Computed values

Q: What does DFT-r2SCAN give for Zn3CdGe4As6Sb2 (P1)?
A: The crystal density is 5.436 g cm⁻³, the ⟨dNN⟩ is 2.482 Å, the unit-cell edge length a is 7.062 Å, the b lattice parameter is 7.099 Å, the unit-cell edge length c is 8.291 Å and the mean distance between the germanium site and the 4 closest atoms is 2.502 Å.